Simulation summary

When HfMn2 (space group P63/mmc) is calculated with r²SCAN, the average volume per atom is 15.8 A^3/atom.

We ran r²SCAN on MgCoRuSn (space group #216) and found that its average net Bader charge per Mg atom is 1.60 e, its average net Bader charge per Co atom is -0.42 e, its average net Bader charge per Ru atom is -1.31 e and its average net Bader charge per Sn atom is 0.14 e.

When F-43m AlP(110) on P4/nmm SrHCl(101) is calculated with r²SCAN+rVV10, the W$_{sep}$ is 0.818 J/m^2, the shortest interatomic distance across the interface is 1.68 Å and the interface dipole is 0.966 eV.

We ran r²SCAN on MgIr$_{5}$Ga$_{4}$ (space group #123) (remark: metallic, and in good metals electrons carry most of the heat) and found that its bulk/shear modulus ratio is 2.31, its longitudinal elastic wave velocity (v$_{l}$) is 4.83 km s⁻¹, its shear sound velocity is 2.53 km s⁻¹, its average elastic wave velocity v$_{m}$ is 2.83 km s⁻¹, its Debye temperature is 350 K and its minimum phonon thermal conductivity is 0.95 W/(m·K).

When Ba$_{4}$Sb$_{2}$O (space group #107) is calculated with r²SCAN+rVV10, the vib. free energy (50 K) is 18 meV/atom, the vib. free energy (100 K) is 10 meV/atom, the vib. free energy (200 K) is -21 meV/atom, the vib. free energy (298 K) is -64 meV/atom, the vib. free energy (600 K) is -239 meV/atom and the vib. free energy (1000 K) is -531 meV/atom.

We ran r²SCAN on CuVO3 (space group C2/c) and found that its average volume per atom is 14.8 A^3/atom.

We ran r²SCAN+rVV10 on a film of bcc Nb(110) on CsCl-type TlCl(110) and found that its shortest interatomic distance across the interface is 2.56 Å and its interface dipole is 0.58 eV.

When the (100) surface plane of okayamalite (Ca$_{2}$B$_{2}$SiO$_{7}$) (3.5 Å thick layer) is calculated with HSE06, the surface IP is 7.00 eV.

We ran r²SCAN on La$_{2}$RhIr$_{4}$B$_{4}$ (space group #69) and found that its principal EFG component V$_{zz}$ at the B site is 0.63 ×10²¹ V/m², its electric field gradient asymmetry η at the boron nucleus is 0.43, its absolute value of the nuclear quadrupole coupling constant of boron is 0.614 MHz and its highest nuclear quadrupole resonance frequency of boron is 0.316 MHz.

When Ni12SnB5 (space group Immm) is calculated with r²SCAN, the Ni 3d projected DOS at the Fermi level (states/eV per Ni atom) is 0.58, the Sn 5s projected DOS at the Fermi level (states/eV per Sn atom) is 0.033, the Sn 5p projected DOS at the Fermi level (states/eV per Sn atom) is 0.47 and the B 2p projected DOS at the Fermi level (states/eV per B atom) is 0.24.

When melt-quenched amorphous La$_{0.5}$Zr$_{0.4}$Hf$_{0.1}$O$_{x}$ is calculated with r²SCAN with HSE06's shift (remark: a learned potential made the glass), the calculated optical band gap E$_{g}$ from the Tauc plot is 5.20 eV and the refractive index at a wavelength of 633 nm is 2.104.

We ran r²SCAN+U on NaNpP$_{2}$O$_{7}$ (space group #5) and found that its average Bader volume of Na is 9.6 Å^3, its average Bader volume of Np is 19.8 Å^3, its average Bader volume of P is 2.8 Å^3 and its average Bader volume of O is 17.0 Å^3.

We ran r²SCAN on the (111) surface plane of Sr$_{3}$Sn$_{2}$O$_{7}$ (space group #63) (O termination above Sr, from the bulk band edges) and found that its surface IP is 5.19 eV.

We ran r²SCAN with HSE06 band edges on P vacancy in GaAlP2 (space group R3m) (site 3a at 0 0 0.62, in the growth that favours it most) (remark: further charges may be stable) and found that its ΔE$_{f}$(q = +3) with the Fermi energy at the VBM is 1.18 eV, its ΔE$_{f}$(q = +2) with the Fermi energy at the VBM is 1.57 eV, its ΔE$_{f}$(q = +1) with the Fermi energy at the VBM is 1.88 eV, its ΔE$_{f}$(q = 0) with the Fermi energy at the VBM is 3.09 eV, its ΔE$_{f}$(q = -1) with the Fermi energy at the VBM is 4.36 eV and its ΔE$_{f}$(q = -2) with the Fermi energy at the VBM is 6.47 eV.

When Nb$_{4}$Mo$_{2}$Co$_{7}$ (space group #160) is calculated with MACE-MPA-0 (machine-learned potential), the average volume per atom is 13.5 A^3/atom.

We ran HSE06 on KBi$_{4}$Cu$_{3}$W$_{8}$O$_{32}$ (space group #2) and found that its calculated electronic band gap E$_{g}$ with SOC included is 1.83 eV, its density is 7.68 g/cm³ and its energy above the convex hull of competing phases is 42 meV/atom.

We ran PBEsol on scheelite-type barium molybdate (space group #88) (remark: doubtful) and found that its harmonic mean of the directional hole effective masses is 3.036 m0.

We ran r²SCAN+SOC on In$_{3}$As$_{2}$Sb (space group #71) (ε$_{biax}$ = +1% in the (001) plane) and found that its density of states within about 0.2 eV of the Fermi energy is 0.531 states/eV per atom.

When TaLi2RbSe4 (space group Ama2) is calculated with r²SCAN+rVV10, the m$_{e}$* along c is 1.5 m0, the conduction-band effective mass along a is 2.1 m0 and the electron m* (∥ b) is 9.4 m0.

When CaPdGa (space group P21/c) is calculated with HSE06, the average volume per atom is 21.1 A^3/atom.

When neutral In$_\text{Al}$ (site 4 of 4) in In$_{2}$Al$_{4}$PSb$_{5}$ (space group #1) (24-atom supercell, referenced to the pure elements) is calculated with LDA (remark: doubtful: it includes the strain energy of another functional's geometry), the energy of formation is 0.22 eV.

We ran r²SCAN on RbPaO$_{2}$S (space group #99) and found that its distance to the convex hull is 55 meV/atom, its cohesive energy per atom is 5.97 eV per atom, its density is 6.12 g/cm³ and its formation energy per atom including spin-orbit coupling is -2.837 eV per atom.

We ran r²SCAN on BaTi(PO$_{4}$)$_{2}$ (space group #164) (remark: has imaginary modes) and found that its largest imaginary phonon frequency is -91 1/cm, its largest phonon frequency in the Brillouin zone is 1207 1/cm and its highest LO phonon frequency at Γ is 1203 1/cm.

When Rb$_{2}$SnI$_{2}$Cl$_{2}$ (space group #139) is calculated with r²SCAN+rVV10, the conduction-band effective mass parallel to the ab plane is 0.24 m0 and the m$_{e}$* along c is 2.8 m0.